{"compound": "ZnCoY2", "space_group": "Amm2, #38", "method": "r²SCAN", "ħω_p [eV]": 2.15, "rms band velocity at the Fermi level [×10⁵ m/s]": 2.50, "resistivity–mean free path product (ρλ) [×10⁻¹⁶ Ω m²]": 28.8, "minimum unscreened plasma frequency [eV]": 1.59, "maximum Drude plasma frequency [eV]": 2.94, "ρλ along the most favorable axis [×10⁻¹⁶ Ω m²]": 16.9}
{"compound": "Zn2Ni3Ca", "space_group": "P6/mmm, #191", "method": "r²SCAN", "ħω_p [eV]": 4.81, "rms band velocity at the Fermi level [×10⁵ m/s]": 4.91, "resistivity–mean free path product (ρλ) [×10⁻¹⁶ Ω m²]": 11.3, "minimum unscreened plasma frequency [eV]": 3.27, "maximum Drude plasma frequency [eV]": 6.92, "ρλ along the most favorable axis [×10⁻¹⁶ Ω m²]": 6.60}
{"compound": "Pt2La3P4", "space_group": "C2/m, #12", "method": "r²SCAN", "ħω_p [eV]": 2.81, "rms band velocity at the Fermi level [×10⁵ m/s]": 3.91, "resistivity–mean free path product (ρλ) [×10⁻¹⁶ Ω m²]": 26.3, "minimum unscreened plasma frequency [eV]": 2.40, "maximum Drude plasma frequency [eV]": 3.09, "ρλ along the most favorable axis [×10⁻¹⁶ Ω m²]": 22.7}
{"compound": "BiSnTi6", "space_group": "Pm-3, #200", "method": "r²SCAN", "ħω_p [eV]": 2.64, "rms band velocity at the Fermi level [×10⁵ m/s]": 2.16, "resistivity–mean free path product (ρλ) [×10⁻¹⁶ Ω m²]": 17.9, "transport spin polarisation [%]": 25}